compound, space group, case, theory, mean IS (vs. SmPd3 source) [mm/s]
triclinic Gd2Si2O7, -, recoil-free γ-ray resonance absorption by gadolinium-155, r2SCAN, 0.57
Gd3SbO3, C2/m, recoil-free γ-ray resonance absorption by gadolinium-155, r2SCAN, 0.52
Gd10C4Cl17, P-1, recoil-free γ-ray resonance absorption by gadolinium-155, r2SCAN+rVV10, 0.60